Computed values

RuCo in P2/m by LDA (remark: doubtful) => cell volume (Z = 3) 68.75 Å³
Cs2IBr in R-3m by r2SCAN => volume of the conventional unit cell (hexagonal axes, 12 atoms) 644.9 Å³